Computed values

C15 TiCo2 [Fd-3m] by DFT-LDA -> E_f -0.40 eV atom⁻¹
orthorhombic Zr6Rh5Pt [Immm] by r²SCAN -> E_f -0.83 eV atom⁻¹
orthorhombic ZrTi7Co5 [Imm2] by r²SCAN -> E_f -0.17 eV atom⁻¹
rhombohedral Pb4SnS5 [R-3m] by GGA-PBEsol -> E_f -0.53 eV atom⁻¹
orthorhombic YNi2Cu10 [Fmmm] by r²SCAN -> E_f -0.09 eV atom⁻¹
Ba2La2As3 [R-3m] by r2SCAN+rVV10 -> E_f -1.49 eV atom⁻¹
orthorhombic W3ReSe4Te4 [Imm2] by MS-B86bl (remark: doubtful: it includes the strain energy of another functional's geometry) -> E_f -0.16 eV atom⁻¹
orthorhombic KAlH2 [Cmcm] by r²SCAN -> E_f -0.25 eV atom⁻¹
rhombohedral Zr2NiCuInSn [R3m] by DFT-LDA -> E_f -0.53 eV atom⁻¹
orthorhombic Ca3SnCl2 [Immm] by r2SCAN+rVV10 -> E_f -1.65 eV atom⁻¹
rhombohedral MgScAlO4 [R3m] by HSE -> E_f -3.23 eV atom⁻¹
monoclinic NaHSe [P21/m] by r2SCAN+D3(BJ) -> E_f -0.72 eV atom⁻¹; vs experiment: NaHSe (II, R-3m): formation enthalpy = -116.3 kJ/mol
InAl2P2Sb [I-4m2] by DFT-LDA -> E_f -0.29 eV atom⁻¹
hexagonal CsScS2 [P63/mmc] by DFT-LDA -> E_f -1.90 eV atom⁻¹
NbVCo [Amm2] by r²SCAN -> E_f -0.11 eV atom⁻¹
Mg2NiO4 [Imma] by r2SCAN+U -> E_f -2.03 eV atom⁻¹